Calculated properties

At the AM05 level, Be4IrAl [F-43m] shows an atomic volume of 9 Å^3/atom.

According to r2SCAN+rVV10 with HSE06 band edges, the TiO2(100) [P4_2/mnm]/MgB4(101) heterointerface has a valence band offset Ev(film) − Ev(substrate) of -3.24 eV and a conduction band offset Ec(film) − Ec(substrate) of -0.54 eV.

According to r2SCAN meta-GGA, Nb6NiRu [I4/mmm] has a ρλ product along the least favorable axis of 14.6 ×10⁻¹⁶ Ω m².

At the r2SCAN meta-GGA level, NbIrPd [Cmcm] shows an EFG tensor eigenvalue Vzz for Nb of -2.21 ×10²¹ V/m², an EFG asymmetry parameter η at the Nb site of 0.49, a Nb NQCC (absolute value) of 17.1 MHz, a highest nuclear quadrupole resonance frequency of niobium of 2.79 MHz and an EFG tensor eigenvalue Vzz for Pd of 3.81 ×10²¹ V/m².

At the r2SCAN meta-GGA level, Mn3Ta2Se8 [Pbam] shows an EFG tensor eigenvalue Vzz for Ta of -12.5 ×10²¹ V/m², an EFG asymmetry parameter η at the Ta site of 0.07, a Ta NQCC (absolute value) of 957 MHz and a highest nuclear quadrupole resonance frequency of tantalum of 205 MHz.

At the GGA-PBEsol level, NbZrN2 [C2/m] shows a theoretical band gap of 0.0 eV.

According to r2SCAN meta-GGA, Mg2Fe3Sb [R-3m] has a distance between nearest iron atoms of 2.58 Å, a Fe–Sb nearest-neighbor distance of 2.59 Å and a Mg–Fe nearest-neighbor distance of 3.00 Å.

At the DFT-LDA level, ZnRuAs [P4/nmm] shows a DOS near EF (about ±0.2 eV) of 0.434 states/eV per atom.